DFT results

- LaB3O6 [C2/c], temperature: 300: HSE06 hybrid DFT κL along the highest-κL direction (BTE, HSE06, 300 K) 9.13 W/(m K), mean phonon thermal conductivity κph at 300 K for isotopically pure material (Boltzmann transport, HSE06) 4.98 W/(m K), four-phonon scattering fraction for heat-carrying phonons at 300 K (BTE, HSE06) 14.3 %, Λ50 at 300 K (phonon BTE, HSE06) 7.0 nm, 300 K lattice thermal conductivity (LTC) along a from the Peierls–Boltzmann equation using HSE06 6.09 W/(m K), bb component of the lattice thermal conductivity tensor at 300 K (BTE with HSE06 force constants) 2.78 W/(m K)
- SrMn2Cl6 [P-31m, no. 162]: DFT (PBEsol) mean atomic volume 25 Å3/atom
- BaHI [P4/nmm]: r2SCAN+rVV10 density of states effective mass for electrons 0.50 m_e, 300 K effective density of conduction-band states NC 8.9e+18 cm^-3, splitting between the lowest and second-lowest conduction bands 1.11 eV, effective mass (holes) 0.81 m_e, effective hole mass for density of states calculations 0.80 m_e, Nv at 300 K 1.8e+19 cm^-3
- Bi2SbTe3 [P-3m1, no. 164]: r2SCAN+rVV10 Re(ε) at 633 nm -0.18, ε2 at 633 nm 62
- SrTaF7 [P2_1/m, no. 11], F interstitial (F_i): r2SCAN with HSE06 band edges emission FWHM at 300 K for electron capture in charge state 0 0.97 eV
- CuAlCOCl4 [P-1]: r2SCAN+rVV10 Cu 3d electron count per atom (filled states) 9.7, mean energy of the filled copper 3d states measured from the valence band edge -0.83 eV, Al 3p electron count per atom (filled states) 0.8, mean energy of the filled aluminum 3p states measured from the valence band edge -3.78 eV, C 2p electron count per atom (filled states) 2.1, mean energy of the filled carbon 2p states measured from the valence band edge -5.88 eV
- ML InSe contacted by As (0001): r2SCAN+rVV10 ideal work of separation (unrelaxed) 0.228 J m-2, interlayer distance 3.37 Å, WF of the contact 4.652 eV, vacuum level shift on adding the 2D layer -0.005 eV
- BaHgPdF6 [C2, no. 5]: r2SCAN meta-GGA formation energy per atom -2.4 eV per atom